{"compound": "Mg2NiSi", "space_group": "P6_3/mmc", "system": "(11-20) face", "method": "PET-MAD", "non-dissociative H2 adsorption energy for structures optimised and evaluated with a machine-learning interatomic potential [eV]": -0.26}